## BeCu3S4 in P-43m, #215
PBEsol+DMFT results
largest lasting moment of a d shell in the paramagnet: 0.012 μB
largest instantaneous moment of a d shell: 0.384 μB
mass enhancement of the quasiparticles: 1.004

## TiNBr (titanium nitride bromide) in R-3m, #166, +1.5% isotropic strain within the (0001) plane
PBEsol+DMFT results
largest lasting moment of a d shell in the paramagnet: 0.045 μB
largest instantaneous moment of a d shell: 1.312 μB

## Mn3B4 in Immm, #71, biaxially strained by +2% in the (010) plane, cell otherwise fixed
PBEsol+DMFT results
largest lasting moment of a d shell in the paramagnet: 1.380 μB
largest instantaneous moment of a d shell: 2.286 μB
mass enhancement of the quasiparticles: 3.526

## MnPd5 in Amm2, -1.5% uniaxial strain along [100]
PBEsol+DMFT results
largest lasting moment of a d shell in the paramagnet: 4.129 μB
largest instantaneous moment of a d shell: 4.203 μB

## Co5Ge in P-3m1, #164
PBEsol+DMFT results
largest lasting moment of a d shell in the paramagnet: 1.545 μB
largest instantaneous moment of a d shell: 1.848 μB
mass enhancement of the quasiparticles: 4.665

## Nb2AuC in Cmcm
PBEsol+DMFT results
largest lasting moment of a d shell in the paramagnet: 0.052 μB
largest instantaneous moment of a d shell: 1.694 μB
mass enhancement of the quasiparticles: 1.073

## Sc3CoPt2 in P4/mmm, #123
PBEsol+DMFT results
largest lasting moment of a d shell in the paramagnet: 0.477 μB
largest instantaneous moment of a d shell: 1.507 μB
mass enhancement of the quasiparticles: 1.470

## B20 manganese silicide in P213, #198, uniaxial ε_[001] = +1.5%, ε⊥ = 0
PBEsol+DMFT results
largest lasting moment of a d shell in the paramagnet: 0.694 μB
largest instantaneous moment of a d shell: 1.977 μB
mass enhancement of the quasiparticles: 1.853